Computed values

GaCaSrGe (space group Amm2) by DFT-r2SCAN => λ_dip (reflectance) 500 nm, dip reflectivity R_dip 42 %
Zn2Pt9Hf (space group P4/mmm) by DFT-r2SCAN => λ_dip (reflectance) 700 nm, dip reflectivity R_dip 51 %
Ga4IrNiSr2 (space group Amm2) by DFT-r2SCAN => λ_dip (reflectance) 420 nm, dip reflectivity R_dip 36 %
Sc2ZrZn2 (space group P4/mbm) by DFT-r2SCAN => λ_dip (reflectance) 420 nm, dip reflectivity R_dip 39 %
Ir2MgSi (space group Cmcm) by DFT-r2SCAN => λ_dip (reflectance) 630 nm, dip reflectivity R_dip 42 %
AuSc2Y (space group Immm) by DFT-r2SCAN => λ_dip (reflectance) 630 nm, dip reflectivity R_dip 50 %
Sr3Ni3Si7 (space group Amm2) by DFT-r2SCAN => λ_dip (reflectance) 490 nm, dip reflectivity R_dip 42 %
Rh4La3Si4 (space group Immm) by DFT-r2SCAN => λ_dip (reflectance) 530 nm, dip reflectivity R_dip 40 %
Mg3Ni2Ga (space group Fd-3m) by DFT-r2SCAN => λ_dip (reflectance) 440 nm, dip reflectivity R_dip 55 %
Rh6MoMg (space group P4/mmm) by DFT-r2SCAN => λ_dip (reflectance) 720 nm, dip reflectivity R_dip 68 %
AlZnPd4Hf2 (space group P-3m1) by DFT-r2SCAN => λ_dip (reflectance) 570 nm, dip reflectivity R_dip 31 %
In2La (space group P6/mmm) by DFT-r2SCAN => λ_dip (reflectance) 400 nm, dip reflectivity R_dip 46 %
RhCo2La6 (space group P-31m) by r2SCAN+rVV10 => λ_dip (reflectance) 600 nm, dip reflectivity R_dip 50 %
RhThP (space group P63/mmc) by DFT-r2SCAN => λ_dip (reflectance) 630 nm, dip reflectivity R_dip 39 %
GaZn2AgSc4 (space group R-3m) by DFT-r2SCAN => λ_dip (reflectance) 510 nm, dip reflectivity R_dip 46 %
RuMoZr2 (space group P4/mmm) by DFT-r2SCAN => λ_dip (reflectance) 460 nm, dip reflectivity R_dip 47 %